HSE06, on the structure from r²SCAN+rVV10, of the electrons alone, at long wavelengths predicts that the indium aluminum antimonide InAlSb2 (P-4m2, no. 115) has a birefringence in HSE06 of 0.003 and a refractive index in HSE06 of 3.380.
HSE06, on the structure from r²SCAN+rVV10, of the electrons alone, at long wavelengths gives Cs2CaCl4 (I4/mmm) a birefringence in HSE06 of 0.002 and a refractive index in HSE06 of 1.570.